First-principles data

hybrid DFT (HSE06) run on monoclinic zirconium dioxide in P2_1/c, monoclinic, vacancy-mediated sulfur diffusion on the oxygen sublattice, +2 charge state finished: energy barrier for migration within the (1 0 0) plane = 2.30 eV